{"formula": "In2Se5", "sg": "C2/m", "xc": "at 0 K, the Pockels tensor", "largest clamped Pockels coefficient r [pm/V]": 0.00, "clamped n³r over the permittivity along the field in the best direction [pm/V]": 0.00, "largest clamped n³r [pm/V]": 0.00}